DFT results

Crystal	Symmetry	Theory	Remark	Result
Au1 Cl6 Np1	P-1, triclinic	r2SCAN+rVV10 shifted to the HSE06 gap	-	principal refractive index at 589 nm (axis inclined 59° to c) 2.18; refractive index at 589 nm in a direction 30° from the a axis 2.25; principal refractive index at 589 nm (axis inclined 50° to c) 2.65
SrCaLaSbO6	P-1	DFT-r2SCAN	-	hole effective mass at 11° from the c axis 1.3 m₀; hole effective mass m$_{h}$* at 11° to the [1−10] axis 2.6 m₀; hole effective mass m$_{h}$* at 2° to the [110] axis 22 m₀
cubic GaAs(110) on top of cubic SiGe(110)	-	r2SCAN+rVV10 with dielectric-dependent hybrid r2SCAN band edges	not checked against measurements	valence band step from SiGe to GaAs -0.35 eV; conduction band step from SiGe to GaAs -0.02 eV
Cu2 Hf1 In2 Pt2 Zr1	P-4m2, tetragonal	DFT-r2SCAN	-	shear elastic modulus 39.1 GPa; Young modulus 109 GPa; Poisson coefficient 0.39; density 12.3 g/cm^3; bulk modulus under hydrostatic loading 159 GPa; universal elastic anisotropy index 3.9